Calculated properties

At the r2SCAN shifted to the HSE06 gap level, tetragonal CuIn5S8 (space group P-42m) shows a long-wavelength refractive index of 2.44, a high-frequency dielectric constant of 5.96, a refractive index n (λ = 589 nm) of 2.60, a long-wavelength birefringence of 0.084, a birefringence Δn at 589 nm of 0.172 and an energy at which direct absorption first reaches 1 per micrometre of 1.59 eV.